Compound & Space group & experiment & Method & Result \\
\hline
La$_3$Cu$_4$Al$_2$ & C2/m, monoclinic & - & DFT-r2SCAN & shear modulus 24.9 GPa; Young's modulus 66.6 GPa; Poisson ratio 0.34; density 6.27 g/cm³; hydrostatic bulk modulus 68.5 GPa; universal anisotropy index 0.73 \\
Sc$_2$ZrPt$_9$ & P4/mmm, tetragonal & - & DFT-r2SCAN & shear modulus 100 GPa; Young's modulus 262 GPa; Poisson ratio 0.31; density 16.8 g/cm³; hydrostatic bulk modulus 226 GPa; universal anisotropy index 0.31 \\
Ru(CO)$_6$(BF$_4$)$_2$ & I4/m, tetragonal & - & r²SCAN+rVV10 & shear modulus 11.4 GPa; Young's modulus 28.3 GPa; Poisson ratio 0.24; density 2.56 g/cm³; hydrostatic bulk modulus 18.1 GPa; universal anisotropy index 0.31 \\
Mg$_2$AgAl$_3$ & R$\bar{3}$m, rhombohedral & - & DFT-r2SCAN & shear modulus 27.5 GPa; Young's modulus 73.3 GPa; Poisson ratio 0.33; density 3.61 g/cm³; hydrostatic bulk modulus 73.5 GPa; universal anisotropy index 0.25 \\
BaSn(BO$_3$)$_2$ & R$\bar{3}$, rhombohedral & - & DFT-r2SCAN & shear modulus 43 GPa; Young's modulus 114 GPa \\
AgIn$_2$S$_4$ & Fd$\bar{3}$m, cubic & - & DFT-r2SCAN & shear modulus 10.1 GPa; Young's modulus 29.0 GPa; Poisson ratio 0.43; density 4.89 g/cm³; hydrostatic bulk modulus 70.7 GPa; universal anisotropy index 1.7 \\
Rh$_2$BiSb & P2$_1$/c, monoclinic & - & DFT-r2SCAN & shear modulus 47.4 GPa; Young's modulus 127 GPa; Poisson ratio 0.34; density 11.1 g/cm³; hydrostatic bulk modulus 132 GPa; universal anisotropy index 0.65 \\
K2Mn3(HPO3)4 & R-3m & - & r²SCAN+U & shear modulus 29.2 GPa; Young's modulus 77.2 GPa; Poisson ratio 0.32; density 3.10 g/cm³; hydrostatic bulk modulus 64.8 GPa; universal anisotropy index 1.7 \\
CoTi2O2(PO4)2 & P21/c & - & r²SCAN+U & shear modulus 57 GPa; Young's modulus 145 GPa \\
CuGa$_4$Al & I4/mcm, tetragonal & - & DFT-r2SCAN & shear modulus 34.4 GPa; Young's modulus 90.5 GPa; Poisson ratio 0.31; density 6.23 g/cm³; hydrostatic bulk modulus 80.5 GPa; universal anisotropy index 0.34 \\
Ag$_6$Zn$_6$In & Immm, orthorhombic & - & DFT-r2SCAN & shear modulus 30.4 GPa; Young's modulus 82.2 GPa; Poisson ratio 0.35; density 8.99 g/cm³; hydrostatic bulk modulus 92.7 GPa; universal anisotropy index 0.52 \\
LaNi$_2$Al & Pmmn, orthorhombic & - & DFT-r2SCAN & shear modulus 22.0 GPa; Young's modulus 60.7 GPa; Poisson ratio 0.38; density 6.36 g/cm³; hydrostatic bulk modulus 83.0 GPa; universal anisotropy index 7.6 \\
hR24-tungsten triboride & - & - & DFT-r2SCAN & shear modulus 254 GPa; Young's modulus 594 GPa; Poisson ratio 0.17; density 9.82 g/cm³; hydrostatic bulk modulus 299 GPa; universal anisotropy index 0.23 \\
CuV$_2$O$_6$ (copper(II) metavanadate) & C2/c, monoclinic & - & DFT-r2SCAN & shear modulus 31.4 GPa; Young's modulus 81.6 GPa; Poisson ratio 0.30; density 3.70 g/cm³; hydrostatic bulk modulus 63.1 GPa; universal anisotropy index 0.99 \\
Sn4SbP2 & R-3m & - & r²SCAN+rVV10 & shear modulus 33.9 GPa; Young's modulus 84.6 GPa; Poisson ratio 0.25; density 6.27 g/cm³; hydrostatic bulk modulus 55.8 GPa; universal anisotropy index 0.38 \\
Zr$_3$TiO & Pm$\bar{3}$m, cubic & - & DFT-r2SCAN & shear modulus 75.0 GPa; Young's modulus 190 GPa; Poisson ratio 0.27; density 6.25 g/cm³; hydrostatic bulk modulus 138 GPa; universal anisotropy index 0.06 \\
LaZn$_4$ & Cmcm, orthorhombic & - & DFT-r2SCAN & shear modulus 33.9 GPa; Young's modulus 88.3 GPa; Poisson ratio 0.30; density 6.87 g/cm³; hydrostatic bulk modulus 74.8 GPa; universal anisotropy index 0.66 \\
FePdIrO$_6$ & P$\bar{3}$1c, trigonal & - & r²SCAN+U & shear modulus 89.9 GPa; Young's modulus 233 GPa; Poisson ratio 0.30; density 7.96 g/cm³; hydrostatic bulk modulus 186 GPa; universal anisotropy index 0.37 \\
Pb$_2$P$_2$S$_6$ (lead thiohypodiphosphate) & P2$_1$/c, monoclinic & density 4.79 g/cm³ (monoclinic, single crystal, X-ray) & DFT-r2SCAN & shear modulus 15.7 GPa; Young's modulus 40.7 GPa; Poisson ratio 0.30; density 4.65 g/cm³; hydrostatic bulk modulus 33.3 GPa; universal anisotropy index 0.58 \\
Zr$_6$CoIn$_2$ & P$\bar{6}$2m, hexagonal & - & DFT-r2SCAN & shear modulus 52 GPa; Young's modulus 135 GPa \\
Hf3TiS8 & R-3m & - & r²SCAN+rVV10 & shear modulus 20.9 GPa; Young's modulus 53.0 GPa; Poisson ratio 0.27; density 5.24 g/cm³; hydrostatic bulk modulus 28.5 GPa; universal anisotropy index 14 \\
MoNi$_2$Pt$_2$ & C2/m, monoclinic & - & DFT-r2SCAN & shear modulus 104 GPa; Young's modulus 275 GPa; Poisson ratio 0.33; density 15 g/cm³; hydrostatic bulk modulus 265 GPa; universal anisotropy index 0.87 \\
LiHgAsO4 & Pnma & - & DFT-r2SCAN & shear modulus 15 GPa; Young's modulus 42 GPa \\
LaZnIn & P63mc & - & DFT-r2SCAN & shear modulus 41.2 GPa; Young's modulus 101 GPa; Poisson ratio 0.22; density 6.85 g/cm³; hydrostatic bulk modulus 58.7 GPa; universal anisotropy index 0.36 \\